Computed values

Formula & Symmetry & Theory & Result \\
\hline
Mn & Im$\bar{3}$m & r²SCAN & N_3d(E$_{F}$) of Mn in states/(eV·Mn atom) 0.52 \\
Ir$_{3}$Ni$_{3}$Ti$_{2}$ & Pmmm & r²SCAN & N_3d(E$_{F}$) of Ti in states/(eV·Ti atom) 0.20; N_3d(E$_{F}$) of Ni in states/(eV·Ni atom) 0.61; N_5d(E$_{F}$) of Ir in states/(eV·Ir atom) 0.56 \\
GeHfTi & I4/mmm & r²SCAN & N_5d(E$_{F}$) of Hf in states/(eV·Hf atom) 0.61; N_3d(E$_{F}$) of Ti in states/(eV·Ti atom) 0.76; N_4s(E$_{F}$) of Ge in states/(eV·Ge atom) 0.007; N_4p(E$_{F}$) of Ge in states/(eV·Ge atom) 0.10 \\
Zr2Mn & C2/m & r²SCAN & N_4d(E$_{F}$) of Zr in states/(eV·Zr atom) 0.92; N_3d(E$_{F}$) of Mn in states/(eV·Mn atom) 0.47 \\
NSnV$_{3}$ & Cmcm & r²SCAN & N_3d(E$_{F}$) of V in states/(eV·V atom) 0.71; N_5s(E$_{F}$) of Sn in states/(eV·Sn atom) 0.015; N_5p(E$_{F}$) of Sn in states/(eV·Sn atom) 0.10; N_2p(E$_{F}$) of N in states/(eV·N atom) 0.051 \\
AgAl$_{3}$Ga$_{4}$ & C2/m & r²SCAN & N_4d(E$_{F}$) of Ag in states/(eV·Ag atom) 0.073; N_4s(E$_{F}$) of Ga in states/(eV·Ga atom) 0.10; N_4p(E$_{F}$) of Ga in states/(eV·Ga atom) 0.25; N_3p(E$_{F}$) of Al in states/(eV·Al atom) 0.22 \\
BaCd$_{2}$ & Imma & r²SCAN & N_5d(E$_{F}$) of Ba in states/(eV·Ba atom) 0.90; N_4d(E$_{F}$) of Cd in states/(eV·Cd atom) 0.004 \\
Al$_{6}$InZn$_{12}$ & R$\bar{3}$m & r²SCAN & N_3d(E$_{F}$) of Zn in states/(eV·Zn atom) 0.011; N_5s(E$_{F}$) of In in states/(eV·In atom) 0.076; N_5p(E$_{F}$) of In in states/(eV·In atom) 0.75; N_3p(E$_{F}$) of Al in states/(eV·Al atom) 0.36 \\
BiSnTe$_{2}$ & Cmcm & r²SCAN+rVV10 & N_6s(E$_{F}$) of Bi in states/(eV·Bi atom) 0.019; N_6p(E$_{F}$) of Bi in states/(eV·Bi atom) 0.72; N_5s(E$_{F}$) of Sn in states/(eV·Sn atom) 0.079; N_5p(E$_{F}$) of Sn in states/(eV·Sn atom) 0.16; N_5s(E$_{F}$) of Te in states/(eV·Te atom) 0.034; N_5p(E$_{F}$) of Te in states/(eV·Te atom) 0.26 \\
Hf$_{4}$MoPd$_{3}$ & P4/mmm & r²SCAN & N_5d(E$_{F}$) of Hf in states/(eV·Hf atom) 0.94; N_4d(E$_{F}$) of Mo in states/(eV·Mo atom) 0.99; N_4d(E$_{F}$) of Pd in states/(eV·Pd atom) 0.29 \\
CrIrTe$_{4}$ & C2/m & r²SCAN+rVV10 & N_3d(E$_{F}$) of Cr in states/(eV·Cr atom) 0.27; N_5d(E$_{F}$) of Ir in states/(eV·Ir atom) 0.56; N_5s(E$_{F}$) of Te in states/(eV·Te atom) 0.013; N_5p(E$_{F}$) of Te in states/(eV·Te atom) 0.53 \\
Fe3Rh & P4/mmm & r²SCAN & N_3d(E$_{F}$) of Fe in states/(eV·Fe atom) 0.27; N_4d(E$_{F}$) of Rh in states/(eV·Rh atom) 0.16 \\
Ga$_{3}$STi$_{5}$ & P6$_{3}$/mcm & r²SCAN & N_3d(E$_{F}$) of Ti in states/(eV·Ti atom) 0.89; N_4s(E$_{F}$) of Ga in states/(eV·Ga atom) 0.005; N_4p(E$_{F}$) of Ga in states/(eV·Ga atom) 0.14; N_3p(E$_{F}$) of S in states/(eV·S atom) 0.077 \\
NpS$_{8}$Tl$_{3}$U$_{3}$ & R$\bar{3}$m & r²SCAN+rVV10 & N_3p(E$_{F}$) of S in states/(eV·S atom) 0.044 \\
InLa$_{3}$Ru & P$\bar{1}$ & r²SCAN & N_5d(E$_{F}$) of La in states/(eV·La atom) 0.74; N_4f(E$_{F}$) of La in states/(eV·La atom) 0.085; N_4d(E$_{F}$) of Ru in states/(eV·Ru atom) 0.41; N_5s(E$_{F}$) of In in states/(eV·In atom) 0.030; N_5p(E$_{F}$) of In in states/(eV·In atom) 0.56 \\
AgAuBi$_{2}$Ca$_{2}$ & Pm & r²SCAN+rVV10 & N_3d(E$_{F}$) of Ca in states/(eV·Ca atom) 0.022; N_4d(E$_{F}$) of Ag in states/(eV·Ag atom) 0.004; N_5d(E$_{F}$) of Au in states/(eV·Au atom) 0.006; N_6s(E$_{F}$) of Bi in states/(eV·Bi atom) 0.004; N_6p(E$_{F}$) of Bi in states/(eV·Bi atom) 0.044 \\
Ca3CuAu3 & C2/m & r²SCAN & N_3d(E$_{F}$) of Ca in states/(eV·Ca atom) 0.46; N_3d(E$_{F}$) of Cu in states/(eV·Cu atom) 0.075; N_5d(E$_{F}$) of Au in states/(eV·Au atom) 0.049 \\
InPd$_{3}$Ti$_{2}$ & P$\bar{3}$m1 & r²SCAN & N_3d(E$_{F}$) of Ti in states/(eV·Ti atom) 1.72; N_4d(E$_{F}$) of Pd in states/(eV·Pd atom) 0.29; N_5s(E$_{F}$) of In in states/(eV·In atom) 0.034; N_5p(E$_{F}$) of In in states/(eV·In atom) 0.42 \\
SnTe$_{2}$ & R$\bar{3}$m & r²SCAN+rVV10 & N_5s(E$_{F}$) of Sn in states/(eV·Sn atom) 0.11; N_5p(E$_{F}$) of Sn in states/(eV·Sn atom) 0.042; N_5s(E$_{F}$) of Te in states/(eV·Te atom) 0.012; N_5p(E$_{F}$) of Te in states/(eV·Te atom) 0.37 \\
fluorite-type AuGa$_{2}$ & - & r²SCAN & N_5d(E$_{F}$) of Au in states/(eV·Au atom) 0.073; N_4s(E$_{F}$) of Ga in states/(eV·Ga atom) 0.074; N_4p(E$_{F}$) of Ga in states/(eV·Ga atom) 0.28 \\
Ag$_{5}$Ca$_{6}$Ge & Cmmm & r²SCAN & N_3d(E$_{F}$) of Ca in states/(eV·Ca atom) 0.51; N_4d(E$_{F}$) of Ag in states/(eV·Ag atom) 0.027; N_4s(E$_{F}$) of Ge in states/(eV·Ge atom) 0.025; N_4p(E$_{F}$) of Ge in states/(eV·Ge atom) 0.40 \\
Ca$_{3}$In$_{2}$Sn$_{4}$ & C2/m & r²SCAN & N_3d(E$_{F}$) of Ca in states/(eV·Ca atom) 0.11; N_5s(E$_{F}$) of In in states/(eV·In atom) 0.079; N_5p(E$_{F}$) of In in states/(eV·In atom) 0.089; N_5s(E$_{F}$) of Sn in states/(eV·Sn atom) 0.026; N_5p(E$_{F}$) of Sn in states/(eV·Sn atom) 0.17 \\
Al$_{2}$GeNi$_{5}$ & I4/mmm & r²SCAN & N_3d(E$_{F}$) of Ni in states/(eV·Ni atom) 0.56; N_3p(E$_{F}$) of Al in states/(eV·Al atom) 0.23; N_4s(E$_{F}$) of Ge in states/(eV·Ge atom) 0.038; N_4p(E$_{F}$) of Ge in states/(eV·Ge atom) 0.28 \\
CuPdSn$_{2}$Sr & I$\bar{4}$m2 & r²SCAN & N_4d(E$_{F}$) of Sr in states/(eV·Sr atom) 0.48; N_4d(E$_{F}$) of Pd in states/(eV·Pd atom) 0.29; N_3d(E$_{F}$) of Cu in states/(eV·Cu atom) 0.13; N_5s(E$_{F}$) of Sn in states/(eV·Sn atom) 0.053; N_5p(E$_{F}$) of Sn in states/(eV·Sn atom) 0.53 \\